First-principles data

HSE06 predicts that amorphous As23Sb21S56 (remark: a learned potential made the glass) has a calculated E_g excluding tail states of 2.401 eV.